Simulation summary

- RbMgBi (space group P4/nmm, No. 129): LDA electron effective mass m* 0.06 mₑ
- CaZrWO$_{6}$ (space group P312, No. 149): PBEsol electron effective mass m* 2.44 mₑ